DFT results

r2SCAN+SOC predicts that n-type carriers in BaTiOF4 (No. 57) (remark: The electrons are so heavy that they may hop rather than move in bands, which the calculation assumes) has a highest power factor over relaxation time (300 K) of 12 ×10¹⁰ W/(m K² s), a highest power factor over relaxation time (600 K) of 12 ×10¹⁰ W/(m K² s) and a highest power factor over relaxation time (900 K) of 10 ×10¹⁰ W/(m K² s).
BLYP predicts that LaRu2Si (Cmcm) (remark: doubtful: it includes the strain energy of another functional's geometry) has a formation energy of -0.5 eV/atom.